DFT results

MoFe4Pt in F-43m by rMS-RPBEl (remark: doubtful) => density of states within about 0.4 eV of the Fermi energy 0.751 states/eV per atom, spin polarisation of the electronic states near the Fermi level -13.68 %, maximum local spin moment 2.056 Bohr magnetons
La$_2$YRu$_3$Si$_6$ in C2/m, #12 by SG4 => density of states within about 0.4 eV of the Fermi energy 0.597 states/eV per atom
GeSi$_{10}$C$_5$ in P3m1, #156 by rev-vdW-DF2 => density of states within about 0.4 eV of the Fermi energy 0.197 states/eV per atom
Hf2ZrTi3N6 in P3m1, Ta substituting for Hf (site 2 of 2), 1 in 8 by optPBE-vdW (remark: doubtful: the average over energy may be far from the value at the Fermi level itself, and can even change the other way) => density of states within about 0.4 eV of the Fermi energy 0.342 states/eV per atom
L12 Au$_3$Cu, Cu-site Nb ($\mathrm{Nb_{Cu}}$), 1/8 substitution by DFT-HSE06 => density of states within about 0.4 eV of the Fermi energy 0.369 states/eV per atom
delafossite cuprous ferrite in R$\bar{3}$m, #166, Cu-site Zn ($\mathrm{Zn_{Cu}}$), 25% Zn substitution by DFT-r2SCAN (remark: doubtful: two programs disagree under PBEsol) => density of states within about 0.4 eV of the Fermi energy 0.374 states/eV per atom, spin polarisation of the electronic states near the Fermi level -99.01 %
ordered InGaSn$_{0.5}$Ge$_{0.5}$Se$_3$ in Amm2, #38, (001) in-plane biaxial strain of +0.75% by DFT-r2SCAN => density of states within about 0.4 eV of the Fermi energy 0.359 states/eV per atom, strain energy per atom 0.907 meV per atom, average in-plane stress (σ$_{xx}$ + σ$_{yy}$)/2 (tensile > 0) 0.696 GPa
ordered LaHf$_{0.5}$Zr$_{0.5}$Pt in C2/c, #15 by DFT-r2SCAN => density of states within about 0.4 eV of the Fermi energy 0.815 states/eV per atom
A15 trimolybdenum silicide, Mo-site Ir ($\mathrm{Ir_{Mo}}$), 1/24 substitution by DFT-HSE06 => density of states within about 0.4 eV of the Fermi energy 0.412 states/eV per atom
MgScCu$_4$ in F$\bar{4}$3m, #216, Mg-site Ag ($\mathrm{Ag_{Mg}}$), 12.5% Ag substitution by DFT-PBEsol => density of states within about 0.4 eV of the Fermi energy 0.514 states/eV per atom
Nb$_2$MoSi in P4$_2$/mmc, #131 by DFT-PBEsol => density of states within about 0.4 eV of the Fermi energy 0.661 states/eV per atom, shear modulus (VRH average) 119.0 GPa, Hill-averaged Young's modulus 302.5 GPa, stiffness matrix element C11 398.6 GPa, stiffness matrix element C12 133.4 GPa, stiffness matrix element C13 122.3 GPa
ScCuPb in P$\bar{6}$2m, #189 by DFT-r2SCAN => density of states within about 0.4 eV of the Fermi energy 0.245 states/eV per atom
SrNbO$_2$ in C2/m, #12, at the lattice parameters of SrVO$_2$ by DFT-r2SCAN => density of states within about 0.4 eV of the Fermi energy 0.538 states/eV per atom
ordered Hf$_{0.5}$Zr$_{0.5}$VS$_2$Se$_2$ in C2/m, #12 by r²SCAN+rVV10 => density of states within about 0.4 eV of the Fermi energy 0.343 states/eV per atom, spin polarisation of the electronic states near the Fermi level 72.02 %, maximum local spin moment 1.383 Bohr magnetons
TaRuP in Pnma, #62, Ru-site Fe ($\mathrm{Fe_{Ru}}$), 1/8 substitution by DFT-r2SCAN => density of states within about 0.4 eV of the Fermi energy 0.318 states/eV per atom
MoReSn$_2$S$_8$ in P$\bar{6}$m2, #187 by r²SCAN+D3(BJ) => density of states within about 0.4 eV of the Fermi energy 0.221 states/eV per atom